SnSi₃C₂Ge₂ (P3m1) / PBE / cell volume 139.5 Å³ / number of formula units Z 1
AgAlMo₂O₈ (P2/c) / optB88-vdW / unit cell volume 279.6 Å³ / number of formula units Z 2 / volume per atom 11.65 Å³
V₃CN₂ (Ima2) / PBEsol / unit cell volume 221.0 Å³ / number of formula units Z 4 / volume per atom 9.208 Å³
ZnHg₂S₂Se (P3m1) / PET-OMat-S (machine-learned potential) / conventional cell volume 154.7 Å³ / number of formula units Z 1 / volume per atom 25.78 Å³
rock-salt CsH (Fm-3m) / WC / volume of the unit cell (Z = 4) 245.7 Å³
PdPtCl₆ (R3̄) / SG4 / volume of the conventional unit cell (hexagonal axes) 499.7 Å³ / number of atoms in the cell 24
SrHg (Pm3̄m) / r²SCAN+D3(BJ) / unit cell volume (Z = 1) 61.62 Å³
Rh₂PtInB (P4/mmm) / MACE-MPA-0 (machine-learned potential) / conventional cell volume 72.19 Å³ / number of formula units Z 1
Fe₇Si₄O₁₆ (P2₁/c) / r²SCAN+U / volume of the conventional unit cell 592.9 Å³ / number of formula units Z 2 / volume per atom 10.98 Å³
CrPdAs (P6̄2m) / r2SCAN / conventional cell volume 140.2 Å³ / number of atoms in the cell 9
h-ScN (P63/mmc) / SevenNet-l3i5+D3(BJ) (machine-learned potential) / conventional cell volume (4 atoms) 52.77 Å³ / volume per atom 13.19 Å³
Si₇C₃ (R3m) / GFN1-xTB (tight binding) (remark: doubtful: it relaxed to a cell whose proportions differ from the given one's by over 8%) / unit cell volume (hexagonal axes, 30 atoms) 453.4 Å³
Pd₄Cu₃In₂ (C2/m) / HSE06 / volume of the conventional unit cell 272.6 Å³ / number of formula units Z 2
Hf₂Zr₂TiN₅ (Immm) / PET-OMat-S (machine-learned potential) / unit cell volume 230.2 Å³ / number of formula units Z 2
NiSc₃O₆ (P1) / r²SCAN+U / conventional cell volume (20 atoms) 225.8 Å³
Zr₆ZnO (P1̄) / r2SCAN / unit cell volume (Z = 1) 156.6 Å³
Rb₂AuSn (I4̄2m) / r2SCAN / unit cell volume 1485 Å³ / number of atoms in the cell 32
NiAs-type ScTe (P63/mmc) / rev-vdW-DF2 / unit cell volume (4 atoms) 100.9 Å³
GeSn₃O₄ (P4mm) / rev-vdW-DF2 / unit cell volume 135.9 Å³ / number of atoms in the cell 8
Rb2SbBrCl4 (Cm) / r²SCAN+rVV10 / volume of the conventional unit cell 507.2 Å³ / number of formula units Z 2
CaMgS₂ (R3̄m) / PBE / volume of the unit cell (hexagonal axes, 12 atoms) 246.1 Å³
Be₄Br₃F₅ (P1) / HSE06 / volume of the conventional unit cell 220.3 Å³ / number of atoms in the cell 12
Ag4SnSb (C2/m) / PBEsol / cell volume (Z = 2) 238.5 Å³
YSH (P63/mmc) / r2SCAN / cell volume (6 atoms) 91.08 Å³ / volume per atom 15.18 Å³